First-principles data

CuPdBr$_{4}$ (C2/m) by r2SCAN+U+rVV10 -> electric field gradient V$_{zz}$ at Cu -8.38 ×10²¹ V/m², copper electric field gradient (EFG) asymmetry parameter 0.05, magnitude of the Cu quadrupole coupling constant 44.6 MHz, highest-frequency Cu NQR line 22.3 MHz
Hf$_{2}$GaSb$_{3}$ (P-4m2) by DFT (r2SCAN) -> ε′(633 nm) 9.9, imaginary permittivity ε″ at 633 nm 15